Q: What does MACE-MPA-0 (machine-learned potential) give for Pd$_6$Co (space group C2/m)?
A: The unit-cell volume (Z = 2) is 208.9 Å³.

Q: What does MS-PBEl give for Li$_4$Ag (space group I4/m)?
A: The conventional cell volume (Z = 2) is 173.9 Å³ and the volume per atom is 17.39 Å³.

Task: estimate the HSEsol result for HfNbInAl (space group P4mm).
Answer: cell volume V (4 atoms) 73.84 Å³

Task: estimate the PET-OMat-S (machine-learned potential) result for HfFeNiSi2 (space group I-4m2).
Answer: unit-cell volume 134.8 Å³ and number of formula units Z 2

Q: What does PBEsol give for In$_3$AlN$_3$As (space group Pmm2)?
A: The cell volume (Z = 1) is 134.4 Å³.

Task: estimate the r2SCAN+D3(BJ) result for HfTiSe2Te2 (space group P3m1).
Answer: unit cell volume 157.4 Å³ and number of atoms in the cell 6

Q: What does r2SCAN give for MoMnPt$_{14}$ (space group P4/mmm)?
A: The unit-cell volume is 242.9 Å³, the number of atoms in the cell is 16 and the volume per atom is 15.18 Å³.

Q: What does r2SCAN give for Hf$_2$PbC (space group P6$_3$/mmc)?
A: The unit cell volume (8 atoms) is 143.4 Å³ and the volume per atom is 17.93 Å³.

Q: What does r2SCAN+U give for Fe$_3$InO$_6$ (space group Cm)?
A: The volume of the conventional unit cell (Z = 2) is 223.0 Å³.

Q: What does PBE give for B2 RuZr?
A: The unit cell volume (Z = 1) is 34.96 Å³.

Q: What does optB88-vdW give for Tl2BrCl (space group P4/mmm)?
A: The unit cell volume is 120.2 Å³ and the number of formula units Z is 1.

Q: What does PBEsol+U give for chalcopyrite CuGaSe$_2$?
A: The unit cell volume is 344.4 Å³ and the number of formula units Z is 4.

Q: What does PBEsol give for β-USi$_2$?
A: The cell volume (3 atoms) is 52.01 Å³.

Q: What does HSE06 give for FrLuSe2 (space group R-3m)?
A: The volume of the unit cell (hexagonal axes, Z = 3) is 387.4 Å³.

Q: What does PET-OMAD-S (machine-learned potential) give for InGa$_4$As$_3$Sb$_2$ (space group Cm)?
A: The volume of the unit cell is 519.6 Å³ and the number of atoms in the cell is 20.

Q: What does rigid-ion Morse (force field) give for ZrSiO$_4$ (space group P6$_3$mc)?
A: The cell volume V is 292.5 Å³ and the number of formula units Z is 2.

Task: estimate the PBEsol result for Cs$_2$Na$_2$SeTe (space group P4mm).
Answer: unit cell volume (6 atoms) 214.6 Å³ and volume per atom 35.77 Å³

Q: What does r2SCAN+rVV10 give for TlIn$_3$I$_4$ (space group Pm)?
A: The unit cell volume (8 atoms) is 293.2 Å³.

Q: What does PBE give for Nb$_3$CoB$_4$ (space group Immm)?
A: The conventional cell volume (16 atoms) is 180.8 Å³ and the volume per atom is 11.30 Å³.

Task: estimate the SevenNet-l3i5 (machine-learned potential) result for GeTi$_2$O$_4$ (space group Fd$\bar{3}$m).
Answer: conventional cell volume 686.4 Å³ and number of atoms in the cell 56

Q: What does r2SCAN give for PbCaSn$_2$O$_6$ (space group I$\bar{4}$2m)?
A: The cell volume V is 261.1 Å³ and the number of atoms in the cell is 20.

Task: estimate the AM05+U result for Cd$_2$Zn$_2$S$_3$Se (space group P3m1).
Answer: volume of the unit cell 180.5 Å³, number of formula units Z 1 and volume per atom 22.56 Å³

Task: estimate the PET-OMat-S (machine-learned potential) result for Fe$_2$CoNi (space group Cmcm).
Answer: volume of the conventional unit cell (Z = 4) 183.1 Å³ and volume per atom 11.44 Å³

Task: estimate the r2SCAN result for LaPd5 (space group P6/mmm).
Answer: conventional cell volume (6 atoms) 110.6 Å³ and volume per atom 18.43 Å³